DFT results

[HSE06] rhombohedral Zn₂HgPbS₄ [R3m]: conventional cell volume (hexagonal axes) = 592.0 Å³, number of formula units Z = 3